Computed values

GaN in R3m by r²SCAN → volume of the conventional unit cell (hexagonal axes) 204.7 Å³, number of atoms in the cell 18
Cu3Fe6Mn2Pd in P4/mmm by PET-OMat-S (machine-learned potential) → volume of the conventional unit cell 142.8 Å³, number of formula units Z 1, volume per atom 11.90 Å³
AlB2-type B2V by r²SCAN → volume of the conventional unit cell (Z = 1) 23.44 Å³, volume per atom 7.812 Å³
InPt2Tb in P6_3/mmc by r²SCAN → volume of the conventional unit cell 162.5 Å³, number of formula units Z 2
CN2Nb2Ta in I4mm by SevenNet-l3i5 (machine-learned potential) → volume of the conventional unit cell 133.9 Å³, number of formula units Z 2, volume per atom 11.15 Å³
Cu3Sn in I4/mmm by r²SCAN → volume of the conventional unit cell 111.9 Å³, number of atoms in the cell 8, volume per atom 13.99 Å³
InLa5O12Sc2 in P1 by SevenNet-l3i5 (machine-learned potential) → volume of the conventional unit cell (20 atoms) 322.8 Å³, volume per atom 16.14 Å³
Mo2O6W in P4_2/mnm by r2SCAN+U → volume of the conventional unit cell (Z = 2) 213.7 Å³